Calculated properties

With DFT (HSE06), we obtain for NiF3 [R-3] (start: HSE06) a HSE06 band gap before the G0W0 quasiparticle correction of 2.00 eV.
Calculations on rocksalt nickelous oxide (start: HSE06) with DFT (HSE06) yield a HSE06 band gap before the G0W0 quasiparticle correction of 4.45 eV.
With DFT (HSE06), we obtain for CaMn2Sb2 [P-3m1, no. 164] (start: HSE06) a HSE06 band gap before the G0W0 quasiparticle correction of 0.97 eV.